Calculated properties

Formula	Space group	Theory	Interband ε2 (0.5 eV)	Interband ε2 (0.75 eV)	Interband ε2 (1 eV)	Interband ε2 (1.25 eV)	Interband ε2 (1.5 eV)	Interband ε2 (2 eV)
YCa2SrSe4	P2/m	r2SCAN+rVV10	0.12	0.06	1.7	1.1	0.67	0.64